1. MgWF6 [R-3]: r2SCAN+U constant-volume heat capacity at 50 K 35.2 J/(mol K), constant-volume heat capacity at 100 K 84.0 J/(mol K), constant-volume heat capacity at 200 K 140.8 J/(mol K), constant-volume heat capacity at 298 K 166.4 J/(mol K), constant-volume heat capacity at 600 K 189.6 J/(mol K), constant-volume heat capacity at 1000 K 196.0 J/(mol K)
2. HfTi2N [Cmmm, orthorhombic]: PET-OMAD-S (machine-learned potential) lowest ω_opt(Γ) (< 0 if imaginary) 140.3 1/cm, linear CTE α_avg (300 K) 8.459 10⁻⁶/K, thermodynamic Grüneisen parameter γth at 300 K 1.392, molar heat capacity at constant pressure and 300 K 84.72 J/(mol K), entropy at 298.15 K 98.52 J/(mol K)